[r²SCAN] ordered Mg0.5Hg0.25Zn0.25S (I-42m), (001) surface, terminated by a half layer of HgZn over 2 S: mean surface energy = 0.65 J/m², filled surface states above valence top = 0.34 eV, mean tensile surface stress averaged over directions = -0.1 N/m
[r²SCAN] half-Heusler MnIrSb, (100) surface, terminated by Ir over MnSb and, on the other side, terminated by MnSb over Ir: mean surface energy = 1.62 J/m², mean tensile surface stress averaged over directions = 1.2 N/m
[r²SCAN] Sc4PtZn2Ga (R-3m), (0001) surface, terminated by Zn over Sc and, on the other side, terminated by Sc over Pt: mean surface energy = 1.48 J/m², mean tensile surface stress averaged over directions = 1.8 N/m
[r2SCAN+rVV10] C10H8CoN6O4S2 (P-1), (111) surface, terminated by H (out of CHN) over H and C and, on the other side, terminated by H over CHO, CN (out of CHN) and CHN: mean surface energy = 0.24 J/m², mean tensile surface stress averaged over directions = 0.1 N/m